tetragonal Ca1 Se2 Sn1 [P4/mmm, no. 123] by DFT (r2SCAN) → unit cell volume (Z = 1) 107.1 Å³
orthorhombic Bi1 F6 Y1 [Amm2, no. 38] by DFT (r2SCAN) → unit cell volume (16 atoms) 203.5 Å³